{"compound": "monoclinic Pd3In2Sb2", "space_group": "P21/c", "system": "121Sb Mössbauer spectrum", "method": "DFT (r2SCAN)", "isomer shift (IS) at the Sb site relative to InSb [mm/s]": -0.65, "e²qQ for Sb [mm/s]": -9.08, "electric field gradient (EFG) V_zz at antimony nuclei [×10²¹ V/m²]": 20.7, "η of the EFG at Sb": 0.12}
{"compound": "Y2CuGa3", "space_group": "Cm", "method": "WC", "remark": "doubtful: it includes the strain energy of another functional's geometry", "heat of formation [eV per atom]": -0.64}
{"compound": "cubic Nb6IrNi", "space_group": "Pm-3", "method": "DFT-LDA", "cell volume per atom [Å3/atom]": 16.0}
{"compound": "orthorhombic InGaN2", "space_group": "Pmc21", "method": "DFT (r2SCAN)", "temperature derivative of thermal pressure in the a direction at 300 K [MPa/K]": 2.0, "thermal pressure slope ∂P_th/∂T along b at 300 K [MPa/K]": 2.1, "thermal pressure coefficient along the c axis at 300 K [MPa/K]": 1.8}
{"compound": "orthorhombic Ni5IrPt6", "space_group": "Immm", "method": "DFT (r2SCAN)", "heat of formation [eV per atom]": -0.08}
{"compound": "cubic Sc2O3", "space_group": "Ia-3", "system": "Mg substitutional on Sc complexed with an Al substitutional on Sc (MgSc–AlSc)", "method": "hybrid DFT (HSE06)", "remark": "the host may rearrange around Al_Sc–Mg_Sc(+1)", "spin magnetic moment in the +1 charge state [Bohr magnetons]": 2}
{"compound": "tetragonal TiRu4Al3", "space_group": "I4/mmm", "method": "DFT (r2SCAN)", "cell volume per atom [Å3/atom]": 13.6}
{"compound": "Na2Cd2S3", "space_group": "R-3m", "method": "HSE06+D3", "cell volume per atom [Å3/atom]": 19.7}
{"compound": "Pt3Ge0.75Al0.25", "space_group": "I4/mcm", "system": "random alloy", "method": "DFT (r2SCAN)", "remark": "The cell didn't keep the structure that is given, since the atoms of one kind of site moved 0.17 Å together, so its values are those of a distorted form", "heat of mixing [meV per atom]": -6.9, "ΔH_mix/[x(1 − x)] [eV per shared site]": -0.148, "calculated density [g/cm^3]": 17.66, "relative volume of mixing ΔV_mix/V_Vegard [%]": 0.4}
{"compound": "tetragonal Sr2IrPt3Tl4", "space_group": "P-4m2", "method": "hybrid DFT (HSE06)", "heat of formation [eV per atom]": -0.36}
{"compound": "tetragonal Ba2LaCu2TaO8", "space_group": "P4/mmm", "system": "(112) slab", "method": "DFT (r2SCAN)", "E_surf [J/m²]": 1.19}
{"compound": "RbInH4", "space_group": "I41/a", "method": "DFT (r2SCAN)", "average electron effective mass [m_e]": 0.50}
{"compound": "orthorhombic SrCaMgAsP", "space_group": "Cmc21", "method": "r²SCAN+rVV10", "rms vibrational amplitude of Mg in the a direction at 298 K [Å]": 0.088, "r.m.s. amplitude of vibration of magnesium parallel to the b axis at 298 K [Å]": 0.094, "rms thermal displacement of Mg atoms parallel to c at 298 K [Å]": 0.109, "rms vibrational amplitude of As in the a direction at 298 K [Å]": 0.085, "r.m.s. amplitude of vibration of arsenic parallel to the b axis at 298 K [Å]": 0.091, "rms thermal displacement of As atoms parallel to c at 298 K [Å]": 0.089}
{"compound": "monoclinic CaLaFeTiO6", "space_group": "Pc", "method": "DFT (r2SCAN)", "calculated density [g/cm^3]": 5.37, "decomposition energy ΔE_d (compound minus competing phases) [meV per atom]": 17, "cohesive energy E_c [eV per atom]": 6.34}
{"compound": "tetragonal GdCu2Ge2", "space_group": "I4/mmm", "method": "hybrid DFT (HSE06)", "remark": "doubtful: it includes the strain energy of another functional's geometry", "heat of formation [eV per atom]": -0.55}
{"compound": "C24H30Cd2N2O10", "space_group": "P-1", "method": "r²SCAN + spin-orbit coupling", "spin-orbit-induced spin splitting in the valence band [meV]": 0.00, "valence-band spin-splitting strength α_v [eV Å]": 0.00, "spin splitting Δ_CB [meV]": 0.00, "spin-splitting parameter α of the conduction band [eV Å]": 0.00}
{"compound": "NiAs-type PtSn", "system": "(10-11) slab, Pt termination above Sn", "method": "DFT (r2SCAN)", "workfunction [eV]": 4.77}
{"compound": "film of SrV2O6(100) on Sc2O2S(0001)", "method": "r²SCAN+rVV10", "work of separation per unit area [J/m²]": 0.285, "shortest nearest-neighbour distance across the interface [Å]": 2.22, "interface dipole barrier [eV]": 0.601}
{"compound": "monoclinic Cs2PbS2", "space_group": "P21/c", "method": "r²SCAN+rVV10", "avg. Bader charge (Cs) [e]": 0.78, "avg. Bader charge (Pb) [e]": 0.77, "avg. Bader charge (S) [e]": -1.17}
{"compound": "monoclinic Cs2La2CeSe6", "space_group": "C2/m", "method": "r²SCAN+rVV10", "second-order elastic constant C11 [GPa]": 59.3, "second-order elastic constant C12 [GPa]": 18.8, "second-order elastic constant C13 [GPa]": 15.5, "second-order elastic constant C22 [GPa]": 59.5, "second-order elastic constant C23 [GPa]": 15.2, "second-order elastic constant C33 [GPa]": 41.7}
{"compound": "monoclinic NdTb3S6", "space_group": "P21/m", "method": "r²SCAN shifted to the HSE06 gap", "remark": "4f levels left out", "calculated blueshift of the absorption onset from the bandgap [eV]": 0.63, "direct-transition absorption onset at α = 10 × 10⁴ cm⁻¹ [eV]": 3.72, "optical absorption coefficient for vertical transitions at a wavelength of 589 nm [per μm]": 0.041, "ideal solar cell efficiency η (thickness L = 0.5 μm, direct absorption) [%]": 10.3}
{"compound": "B1 CeSb", "method": "r²SCAN+rVV10", "remark": "metallic, and in good metals electrons carry most of the heat", "ratio of bulk to shear moduli (K/G)": 1.53, "longitudinal elastic wave velocity (v_l) [km/s]": 3.89, "transverse sound velocity [km/s]": 2.30, "mean sound velocity v_m [km/s]": 2.55, "Debye characteristic temperature [K]": 235, "amorphous limit of the lattice thermal conductivity [W m⁻¹ K⁻¹]": 0.45}
{"compound": "ZrTe2", "space_group": "R-3m", "system": "-1.2% uniaxial strain along [11-20]", "method": "rVV10", "frequency of the lowest Γ-point optical mode (negative values denote imaginary frequencies) [cm^-1]": 93.93}
{"compound": "orthorhombic U2PdS4", "space_group": "Fdd2", "system": "Pt substitutional on Pd (PtPd), substituted fraction x = 1/4", "method": "DFT (PBEsol)", "calculated HOMO-LUMO energy gap ΔE_HL [eV]": 0.000}